Simulation summary

When SrCaRu4Ga10 (C2/m, monoclinic) is calculated with r2SCAN+D3(BJ)-ATM, the DOS within ~0.4 eV of E_F is 0.465 states/eV per atom. When α-SrSiO3 is calculated with r2SCAN, the isotropic average of the static dielectric tensor is 7.2, the average polar optical phonon energy ħω_po is 54 meV and the mean phonon energy is 54 meV. Experimentally, it has a static permittivity of 7 (approximate value). We ran r2SCAN on HgTiMoO6 (P3, trigonal) and found that its m_e* in the ab plane is 1.3 m₀ and its electron effective mass along c is 1.0 m₀. We ran r2SCAN on ThPd2Si2 (I4/mmm, tetragonal) and found that its per-atom electron population of the occupied Si(3p) states is 2.8 and its mean energy of the filled silicon 3p states measured from the Fermi level is -3.52 eV. When α-Si3N4 (P31c, trigonal) is calculated with r2SCAN, the combined compliance S11 + S12 (0 K) is 1.97 1/TPa, the elastic compliance constant s13 at T = 0 K is -0.53 1/TPa and the elastic compliance constant s33 at T = 0 K is 2.41 1/TPa. When Ba3PbO4 (C2/m, monoclinic) is calculated with r2SCAN, the energy spacing of the two uppermost valence bands is 0.01 eV. We ran r2SCAN+rVV10 on C13H7Cl3O2 (P-1, triclinic) and found that its effective hole mass parallel to a is 2.4 m₀ and its m_h* (8° from b*) is 46 m₀. When KH2PO3S (Cm, monoclinic) is calculated with r2SCAN, the Kurtz–Perry effective second-harmonic generation coefficient d_KP is 1.48 pm/V, the max. d_SHG (all polarizations parallel) is 2.74 pm/V and the Miller's ratio is 0.346 pm/V. When substitutional Nb on the Si site (NbSi) in α-FeSi2 (1/16 substitution) is calculated with r2SCAN, the a is 2.684 Å, the c-axis lattice parameter is 5.223 Å, the average distance from the impurity site to the 5 nearest atoms is 2.560 Å and the change in cell volume per atom is 2.520 %. When pseudobrookite-type MgTi2O5 (under biaxial strain of +1.6% in the (010) plane) is calculated with PBEsol (remark: doubtful), the hole conductivity effective mass (directional harmonic mean) is 1.125 m₀. We ran r2SCAN+U+rVV10 on CsTiBr4 (C2/c) and found that its magnetic moment is 0.17 μB per atom. We ran r2SCAN with HSE06 band edges on interstitial O in Ga2GeO5 (Cmcm) and found that its (0/-2) transition level above the valence band is 2.39 eV and its (0/-2) transition level below the conduction band is 2.16 eV.